Computed values

| Compound | Symmetry | Method | Hull distance [meV per atom] | Cohesion energy [eV atom⁻¹] | Fermi-level density of states [per eV per atom] | Sommerfeld constant without mass enhancement [mJ/(mol K²)] | Calculated density [g cm⁻³] |
|---|---|---|---|---|---|---|---|
| MgAg6Ga5 | C2/m | r²SCAN | 55 | 2.75 | 0.33 | 9.2 | 8.25 |